| compound | symmetry | functional | result |
|---|---|---|---|
| BGe3Ta5 | P6_3/mcm, No. 193 | r2SCAN | states at the Fermi level per eV per atom of its element (Ta 5d) 0.63; states at the Fermi level per eV per atom of its element (Ge 4s) 0.015; states at the Fermi level per eV per atom of its element (Ge 4p) 0.10; states at the Fermi level per eV per atom of its element (B 2p) 0.14 |
| AsGaOV | P4/nmm, No. 129 | r2SCAN | states at the Fermi level per eV per atom of its element (V 3d) 0.56; states at the Fermi level per eV per atom of its element (Ga 4s) 0.10; states at the Fermi level per eV per atom of its element (Ga 4p) 0.098; states at the Fermi level per eV per atom of its element (As 4s) 0.033; states at the Fermi level per eV per atom of its element (As 4p) 0.044; states at the Fermi level per eV per atom of its element (O 2p) 0.061 |
| intermetallic Ca3LaPt4 | P4/mmm, No. 123 | r2SCAN | states at the Fermi level per eV per atom of its element (Ca 3d) 0.22; states at the Fermi level per eV per atom of its element (La 5d) 0.64; states at the Fermi level per eV per atom of its element (La 4f) 0.034; states at the Fermi level per eV per atom of its element (Pt 5d) 0.094 |
| plutonium cadmium antimonide (PuCdSb2) | P4/nmm, No. 129 | r2SCAN+rVV10 | states at the Fermi level per eV per atom of its element (Pu 6d) 0.21; states at the Fermi level per eV per atom of its element (Pu 5f) 1.68; states at the Fermi level per eV per atom of its element (Cd 4d) 0.005; states at the Fermi level per eV per atom of its element (Sb 5s) 0.013; states at the Fermi level per eV per atom of its element (Sb 5p) 0.12 |
| intermetallic Zr2MnZn3 | R-3m, No. 166 | r2SCAN | states at the Fermi level per eV per atom of its element (Zr 4d) 1.60; states at the Fermi level per eV per atom of its element (Mn 3d) 0.58; states at the Fermi level per eV per atom of its element (Zn 3d) 0.018 |
| titanium cobalt nitride (Ti6Co2N) | P2_1/c, No. 14 | r2SCAN | states at the Fermi level per eV per atom of its element (Ti 3d) 0.79; states at the Fermi level per eV per atom of its element (Co 3d) 0.53; states at the Fermi level per eV per atom of its element (N 2p) 0.044 |
| K2Hg3IrO6 | C2/m | r2SCAN | states at the Fermi level per eV per atom of its element (Hg 5d) 0.011; states at the Fermi level per eV per atom of its element (Ir 5d) 0.37; states at the Fermi level per eV per atom of its element (O 2p) 0.074 |
| intermetallic HfPdZn4 | P6/mmm, No. 191 | r2SCAN | states at the Fermi level per eV per atom of its element (Hf 5d) 0.74; states at the Fermi level per eV per atom of its element (Pd 4d) 0.19; states at the Fermi level per eV per atom of its element (Zn 3d) 0.008 |
| intermetallic NbV2Al2 | C2/m, No. 12 | r2SCAN | states at the Fermi level per eV per atom of its element (Nb 4d) 0.44; states at the Fermi level per eV per atom of its element (V 3d) 0.70; states at the Fermi level per eV per atom of its element (Al 3p) 0.12 |
| AsO6Pd2 | P4_2/mnm, No. 136 | r2SCAN | states at the Fermi level per eV per atom of its element (Pd 4d) 0.40; states at the Fermi level per eV per atom of its element (As 4s) 0.052; states at the Fermi level per eV per atom of its element (As 4p) 0.031; states at the Fermi level per eV per atom of its element (O 2p) 0.083 |
| SmMn2Si2 | I4/mmm | r2SCAN | states at the Fermi level per eV per atom of its element (Sm 5d) 0.50; states at the Fermi level per eV per atom of its element (Mn 3d) 0.99; states at the Fermi level per eV per atom of its element (Si 3p) 0.25 |
| Fe3Ni6Zn | P21/m | r2SCAN | states at the Fermi level per eV per atom of its element (Fe 3d) 0.60; states at the Fermi level per eV per atom of its element (Ni 3d) 0.50; states at the Fermi level per eV per atom of its element (Zn 3d) 0.013 |
| intermetallic FePd2Pt | P4/mmm, No. 123 | r2SCAN | states at the Fermi level per eV per atom of its element (Fe 3d) 0.79; states at the Fermi level per eV per atom of its element (Pd 4d) 0.36; states at the Fermi level per eV per atom of its element (Pt 5d) 0.71 |
| strontium cobalt rhodium arsenide (SrCoRhAs2) | I-4m2, No. 119 | r2SCAN | states at the Fermi level per eV per atom of its element (Sr 4d) 0.34; states at the Fermi level per eV per atom of its element (Co 3d) 0.57; states at the Fermi level per eV per atom of its element (Rh 4d) 0.43; states at the Fermi level per eV per atom of its element (As 4s) 0.020; states at the Fermi level per eV per atom of its element (As 4p) 0.29 |
| intermetallic ZrTi6Pb4 | R-3m, No. 166 | r2SCAN | states at the Fermi level per eV per atom of its element (Zr 4d) 0.48; states at the Fermi level per eV per atom of its element (Ti 3d) 0.82; states at the Fermi level per eV per atom of its element (Pb 6s) 0.007; states at the Fermi level per eV per atom of its element (Pb 6p) 0.10 |
| silver indium diselenide (AgInSe2) | R-3m, No. 166 | r2SCAN | states at the Fermi level per eV per atom of its element (Ag 4d) 0.098; states at the Fermi level per eV per atom of its element (In 5s) 0.032; states at the Fermi level per eV per atom of its element (In 5p) 0.005; states at the Fermi level per eV per atom of its element (Se 4p) 0.20 |
| intermetallic LaPd4Ga2Al | R-3m, No. 166 | r2SCAN | states at the Fermi level per eV per atom of its element (La 5d) 0.86; states at the Fermi level per eV per atom of its element (La 4f) 0.084; states at the Fermi level per eV per atom of its element (Pd 4d) 0.24; states at the Fermi level per eV per atom of its element (Ga 4s) 0.073; states at the Fermi level per eV per atom of its element (Ga 4p) 0.51; states at the Fermi level per eV per atom of its element (Al 3p) 0.31 |
| holmium iridium germanide (Ho4Ir7Ge6) | Im-3m, No. 229 | r2SCAN | states at the Fermi level per eV per atom of its element (Ho 5d) 0.34; states at the Fermi level per eV per atom of its element (Ir 5d) 0.35; states at the Fermi level per eV per atom of its element (Ge 4s) 0.008; states at the Fermi level per eV per atom of its element (Ge 4p) 0.12 |
| Sc2SiP | Cmcm | r2SCAN | states at the Fermi level per eV per atom of its element (Sc 3d) 0.45; states at the Fermi level per eV per atom of its element (Si 3p) 0.19; states at the Fermi level per eV per atom of its element (P 3p) 0.052 |
| intermetallic Rh5Ir2Pt5 | C2/m, No. 12 | r2SCAN | states at the Fermi level per eV per atom of its element (Rh 4d) 1.70; states at the Fermi level per eV per atom of its element (Ir 5d) 1.48; states at the Fermi level per eV per atom of its element (Pt 5d) 1.08 |
| intermetallic Hf6CuBi2 | P-62m, No. 189 | r2SCAN | states at the Fermi level per eV per atom of its element (Hf 5d) 0.82; states at the Fermi level per eV per atom of its element (Cu 3d) 0.27; states at the Fermi level per eV per atom of its element (Bi 6s) 0.011; states at the Fermi level per eV per atom of its element (Bi 6p) 0.059 |
| yttrium gallium carbide (Y3GaC3) | Pmma, No. 51 | r2SCAN | states at the Fermi level per eV per atom of its element (Y 4d) 0.42; states at the Fermi level per eV per atom of its element (Ga 4s) 0.021; states at the Fermi level per eV per atom of its element (Ga 4p) 0.27; states at the Fermi level per eV per atom of its element (C 2p) 0.15 |
| yttrium silver nickel oxide (YAg3Ni4O12) | Im-3, No. 204 | r2SCAN+U | states at the Fermi level per eV per atom of its element (Ag 4d) 0.046; states at the Fermi level per eV per atom of its element (Y 4d) 0.013; states at the Fermi level per eV per atom of its element (Ni 3d) 0.20; states at the Fermi level per eV per atom of its element (O 2p) 0.16 |
| intermetallic BaAu3Ga | P4/nmm, No. 129 | r2SCAN | states at the Fermi level per eV per atom of its element (Ba 5d) 0.27; states at the Fermi level per eV per atom of its element (Au 5d) 0.048; states at the Fermi level per eV per atom of its element (Ga 4s) 0.045; states at the Fermi level per eV per atom of its element (Ga 4p) 0.43 |
| calcium silver iridium fluoride (CaAg2IrF8) | P2/m, No. 10 | r2SCAN | states at the Fermi level per eV per atom of its element (Ag 4d) 0.55; states at the Fermi level per eV per atom of its element (Ca 3d) 0.004; states at the Fermi level per eV per atom of its element (Ir 5d) 1.56; states at the Fermi level per eV per atom of its element (F 2p) 0.13 |
| intermetallic MnNi5 | Amm2, No. 38 | r2SCAN | states at the Fermi level per eV per atom of its element (Mn 3d) 0.22; states at the Fermi level per eV per atom of its element (Ni 3d) 0.91 |